First-principles data

With r²SCAN, we obtain for ScSbO4 (#65) an electron effective mass for density of states calculations of 0.38 m0, a N_c at room temperature of 6e+18 cm^-3, an E_CB2 − E_CB1 of 2.87 eV, a hole eff. mass of 1.8 m0, a hole density-of-states effective mass of 1.8 m0 and an effective density of states for holes at room temperature of 5.8e+19 cm^-3. With r²SCAN, we obtain for Sr2Rh2Sn (C2/c) an unscreened plasma frequency of 2.46 eV, an rms electron group velocity at E_F of 3.48 ×10⁵ m/s, a bulk resistivity × electron mean free path of 30.7 ×10⁻¹⁶ Ω m², a lowest Drude plasma frequency of 1.70 eV, a ħω_p (max) of 3.36 eV and a resistivity × MFP along the best axis of 16.8 ×10⁻¹⁶ Ω m². With SevenNet-0+D3(BJ) (machine-learned potential), we obtain for YScCu2O2S2 (#99) (remark: doubtful: the cell is unstable against strain in DFT) an elastic stiffness coefficient c11 of 192.5 GPa, an elastic stiffness coefficient c12 of 90.37 GPa, an elastic stiffness coefficient c13 of 83.23 GPa, an elastic stiffness coefficient c33 of 143.5 GPa and an elastic stiffness coefficient c44 of -2.61 GPa. With PET-OMat-S (machine-learned potential), we obtain for TiNi2Zn (#123) an E_form of -0.4 eV/atom. Calculations on the H interstitial (H_i) in AgAuCl4 (#15) with DD-RSH-CAM yield a trap level E_t − E_v (0/1+) of 1.65 eV, a trap depth E_c − E_t (0/1+) of 1.24 eV, a trap level E_t − E_v (1−/0) of 2.66 eV and a trap depth E_c − E_t (1−/0) of 0.23 eV. With r²SCAN, we obtain for BaZnInGa2 (Imm2) a reflectance at 450 nm of 59 %, a reflectance at 550 nm of 55 %, a reflectance at 633 nm of 59 % and a reflectance at 650 nm of 60 %. Calculations on In2Al3N3P2 (#160) with LDA yield a mean density of states in a window of roughly ±0.2 eV centred on E_F of 0.117 states/eV per atom. With r2SCAN+rVV10, we obtain for CuZn2AlTe4 (#121) (at 600 K) a phonon frequency below which 50% of the heat is carried of 32 cm⁻¹ and a phonon frequency below which 90% of the heat is carried of 73 cm⁻¹. Calculations on Ta3OsRu2Fe3Zn3 (Imm2) with HISS yield a calculated VBM–CBM gap of 0.0 eV. With HSE06 + spin-orbit coupling, we obtain for the GaAsSb (Sb content 12.5%)/AlAsSb (Sb content 6.25%) interface, strained to GaAs0.875Sb0.125 (110) a conduction-band offset (second layer minus the first layer) of 0.251 eV, a valence-band offset (first layer minus the second layer) of 0.611 eV, a calculated E_g(first layer) of 0.992 eV and a calculated E_g(second layer) of 1.85 eV. Calculations on δ-Y2S3 (P21/m) with r2SCAN + spin-orbit coupling yield a σ/τ in the direction of maximum conductivity at zero doping and T = 900 K of 7.3e-05 ×10¹⁸ per Ω m s, an undoped electrical conductivity normalised by relaxation time τ (second principal axis, 900 K) of 2.1e-05 ×10¹⁸ per Ω m s and a smallest eigenvalue of the σ/τ tensor at zero doping and 900 K of 7.3e-06 ×10¹⁸ per Ω m s. With r²SCAN, we obtain for Ru5Ir3 (#25) a calculated VBM–CBM gap of 0.0 eV. With r2SCAN+U, we obtain for FeSbO4 (I-4m2) a Fe 3d electron count per atom (filled states) of 5.6, an occupied Fe 3d band center relative to the valence band maximum of -5.05 eV, a Sb 5s electron count per atom (filled states) of 0.7, an occupied Sb 5s band center relative to the valence band maximum of -8.00 eV, a Sb 5p electron count per atom (filled states) of 1.0 and an occupied Sb 5p band center relative to the valence band maximum of -4.75 eV. With r²SCAN, we obtain for Sr5Cr2N7 (#2) an electron effective mass m* along a direction tilted 8° from the reciprocal axis b* of 1.5 m0, a m_e* (8° from [10−1]) of 2.7 m0 and a m_e* (19° from [101]) of 4.1 m0. Calculations on Pd4AgAu (#13) with r²SCAN yield a mean Pd Bader volume of 15.5 Å^3, a mean Ag Bader volume of 15.2 Å^3 and a mean Au Bader volume of 17.2 Å^3. With r2SCAN with HSE06 band edges, we obtain for S vacancy in AgZn2InS4 (I-42m) (in the growth that favours it most) a formation energy E_f of the defect with charge +2 for a Fermi level at the top of the valence band of 0.30 eV, a formation energy E_f of the defect with charge +1 for a Fermi level at the top of the valence band of 1.28 eV, a formation energy E_f of the defect with charge 0 for a Fermi level at the top of the valence band of 1.86 eV, a formation energy E_f of the defect with charge -1 for a Fermi level at the top of the valence band of 4.33 eV and a formation energy E_f of the defect with charge -2 for a Fermi level at the top of the valence band of 6.77 eV. Calculations on Sr3Rh6As5 (#59) with r²SCAN yield an E_form of -0.8 eV/atom. Calculations on Si on S's site in Ga2SiS (I-42d) (in the growth that favours it most) with r2SCAN with HSE06 band edges yield an energy of defect formation with the Fermi level at the gap centre of 0.97 eV. With a learned potential, we obtain for amorphous Si82Y18 oxynitride with 40% N a mass density ρ_m of 3.164 g/cm^3, a total atom concentration of 78.090 atoms/nm³ and a mean coordination of the cations of 4.433. Calculations on Rb2GeBr3Cl2I (P1) with r²SCAN (remark: doubtful: it includes the strain energy of another functional's geometry) yield a total energy minus that of the Cm configuration in which 60% of pairs are unlike of -1.175 meV atom⁻¹. Calculations on C14H11N3S2 (#2) with r2SCAN+rVV10 yield an E_hull of 234 meV atom⁻¹, an E_coh of 5.10 eV/atom and a D_calc of 1.58 g/cm^3. Calculations on MgIn2VO6 (#1) with r2SCAN+U yield an incompressibility of 158 GPa. Calculations on ScPdGe (#187) with r²SCAN yield an absorptive part of the interband relative permittivity at 3 eV of 12 and an absorptive part of the interband relative permittivity at 5 eV of 12. With r2SCAN with HSE06 band edges, we obtain for a Mg-on-Y substitution (Mg_Y) in YWN3 (#11) (in equilibrium with the phases into which the crystal would decompose) an energy of defect formation with the Fermi level at the gap centre of 3.04 eV.